First-principles data

NiFeCrO4 in P21; HSE06 hybrid DFT; computed band-gap energy: 2.88 eV
SrYF5 in C2/c, no. 15, thulium replacing yttrium (Tm_Y), in the growth limit that most favours this defect; r²SCAN with HSE06 band edges (remark: further charges may be stable); E_form at the VBM (q = 0): 0.10 eV
C11H11ClN2O3 in P-1, no. 2; r²SCAN+rVV10 shifted to the HSE06 gap; zero-frequency electronic refractive index: 1.76; optical permittivity ε_opt: 3.11; real part of the complex refractive index at 589 nm: 1.81; Δn(λ → ∞): 0.386; birefringence Δn at 589 nm: 0.438; Abbe's number: 21
Ca5Zn in P4/mmm, no. 123; r2SCAN meta-GGA; interband part of Im ε(ω) at a photon energy of 3 eV: 2.7; interband part of Im ε(ω) at a photon energy of 5 eV: 2.8
Ba4RhO6 in R-3c, no. 167; r2SCAN meta-GGA; ΔE_hull: 0.0 meV per atom; cohesive energy (E_coh): 5.17 eV per atom; density: 6.51 g cm⁻³
CrS2 in R3m, no. 160, nanosheet, 2L; HSE06+D3; cleaving energy: 0.35 J/m^2
AsS2 in P2_1, no. 4; r²SCAN+rVV10; shear modulus: 12 GPa; E: 30 GPa
Ba2ZnBi2(010)/rhombohedral Ga2O3(01-12) interface; r²SCAN+rVV10; work of separation (WoS): 1.20 J/m^2; smallest cross-interface atomic separation: 2.58 Å; interfacial dipole: -1.40 eV